DFT results

We ran OFR2 on Ti2Ag (I4/mmm) and found that its conventional cell volume (6 atoms) is 100.5 Å³.
We ran DFT-r2SCAN on Cu6Zn3As4S12 (R3) and found that its conventional cell volume (hexagonal axes) is 1428 Å³ and its number of atoms in the cell is 75.